Computed values

Formula	Space group	Functional	Result
Hf3NbFe8	P3m1	r2SCAN	volume of the unit cell (Z = 1) 172.2 Å³
MnIn18Ga17As35Se	Pm	r2SCAN+rVV10	volume of the unit cell 1821 Å³; number of formula units Z 1; volume per atom 25.29 Å³
Fe9O10	P-1	r2SCAN+U	volume of the unit cell (19 atoms) 198.4 Å³
LaCo4Si	Cmmm	MACE-MPA-0 (machine-learned potential)	volume of the unit cell (12 atoms) 172.4 Å³
BiPo5Te4	R-3m	r2SCAN+rVV10	volume of the unit cell (hexagonal axes) 1038 Å³; number of atoms in the cell 30; volume per atom 34.61 Å³
spinel CdIn2O4	-	HSEsol	volume of the unit cell 756.0 Å³; number of atoms in the cell 56
BeZnSn2As4	I-42m	PBEsol	volume of the unit cell 374.6 Å³; number of formula units Z 2; volume per atom 23.42 Å³
Sc2Fe3Co	R-3m	r2SCAN	volume of the unit cell (hexagonal axes) 260.6 Å³; number of atoms in the cell 18
KNaSr2Cl6	R3	PET-OMAD-S (machine-learned potential)	volume of the unit cell (hexagonal axes) 912.2 Å³; number of formula units Z 3
In3Ga4Sn4	Amm2	r2SCAN	volume of the unit cell (22 atoms) 530.0 Å³; volume per atom 24.09 Å³
PdIrGe	P63/mmc	PET-MAD-S 1.6 (machine-learned potential)	volume of the unit cell (6 atoms) 86.91 Å³
AgBiVO5	P-1	r2SCAN	volume of the unit cell (Z = 2) 232.3 Å³